{"formula": "HgCd7Al8Sb8Te8", "sg": "P1, No. 1", "xc": "HSEsol", "unit cell volume [Å³]": 993.0, "number of formula units Z": 1}
{"formula": "Ti3MoCo2Si3", "sg": "Amm2, No. 38", "xc": "BEEF-vdW", "cell volume V [Å³]": 246.7, "number of formula units Z": 2}
{"formula": "Ti3V2B4C3", "sg": "P-3m1, No. 164", "xc": "DFT-PBE", "cell volume V [Å³]": 107.5, "number of formula units Z": 1, "volume per atom [Å³]": 8.960}
{"formula": "CaCd2ZnO4", "sg": "Pm, No. 6", "xc": "DFT-PBE", "cell volume V [Å³]": 127.4, "number of atoms in the cell": 8}
{"formula": "FrK2H3", "sg": "P-3m1, No. 164", "xc": "r2SCAN+rVV10", "conventional cell volume [Å³]": 153.2, "number of atoms in the cell": 6, "volume per atom [Å³]": 25.54}
{"formula": "CaVO2", "sg": "I41/amd, No. 141", "xc": "r2SCAN+U", "unit cell volume [Å³]": 188.5, "number of formula units Z": 4, "volume per atom [Å³]": 11.78}
{"formula": "thiospinel NiCo2S4", "xc": "DFT-r2SCAN", "unit cell volume [Å³]": 804.2, "number of atoms in the cell": 56}
{"formula": "CsCl-type CoFe", "xc": "DFT-r2SCAN", "unit-cell volume (2 atoms) [Å³]": 22.87}
{"formula": "CaB2ZrO6", "sg": "R-3c", "xc": "DFT-HSE06", "unit cell volume (hexagonal axes, Z = 6) [Å³]": 688.8}
{"formula": "LaAu2Cd2", "sg": "I4/mmm", "xc": "GAM", "cell volume [Å³]": 260.5, "number of formula units Z": 2}
{"formula": "FeMn2CoAl2", "sg": "I4/mmm, No. 139", "xc": "HSEsol", "conventional cell volume [Å³]": 321.3, "number of formula units Z": 4}
{"formula": "Sc2InN3", "sg": "Immm, No. 71", "xc": "DFT (LDA)", "cell volume V (Z = 2) [Å³]": 136.6, "volume per atom [Å³]": 11.38}
{"formula": "YAu", "sg": "Cmcm", "xc": "DFT-PBE", "unit cell volume [Å³]": 193.2, "number of atoms in the cell": 8, "volume per atom [Å³]": 24.15}
{"formula": "wurtzite CdTe", "sg": "P63mc", "xc": "MACE-MPA-0+D3(BJ) (machine-learned potential)", "volume of the unit cell (4 atoms) [Å³]": 140.6}
{"formula": "In4Al2N4AsP", "sg": "Cm", "xc": "DFT-PBEsol", "cell volume [Å³]": 410.3, "number of atoms in the cell": 24}
{"formula": "Ti3Cu4Sn4", "sg": "I-42m, No. 121", "xc": "DFT-r2SCAN", "unit cell volume (Z = 2) [Å³]": 426.1, "volume per atom [Å³]": 19.37}